monoclinic CuZr2MoN4 (P21/m) by r²SCAN → cell volume (16 atoms) 178.9 Å³
phoenicochroite (dilead chromate oxide) by r²SCAN → cell volume 520.0 Å³, number of atoms in the cell 32
monoclinic Ge3Sn2Se2Te3 (C2/m) by r²SCAN → cell volume (20 atoms) 544.3 Å³, volume per atom 27.21 Å³
monoclinic AlAsS2 (P2/c) by GGA-PBEsol → cell volume 152.7 Å³, number of formula units Z 2
BaAuBi (P63/mmc) by LDA → cell volume 183.8 Å³, number of formula units Z 2
orthorhombic PrSi2P6 (Cmc21) by r²SCAN → cell volume 2985 Å³, number of formula units Z 16
monoclinic W2Ta3 (C2/m) by OFR2 → cell volume (10 atoms) 168.3 Å³
tetragonal HgZnTe2 (P-4m2) by GGA-PBEsol → cell volume 123.8 Å³, number of atoms in the cell 4, volume per atom 30.94 Å³
tetragonal Ba5Lu2Hf2O11F2 (I4/mmm) by r²SCAN → cell volume 705.8 Å³, number of atoms in the cell 44, volume per atom 16.04 Å³
monoclinic In2AgAu5O4 (Pm) by r²SCAN → cell volume 229.8 Å³, number of atoms in the cell 12
orthorhombic Sc2TaRu3Si3 (Amm2) by r²SCAN → cell volume 271.9 Å³, number of atoms in the cell 18
L12 TiIr3 (Pm-3m) by TPSS → cell volume (4 atoms) 57.38 Å³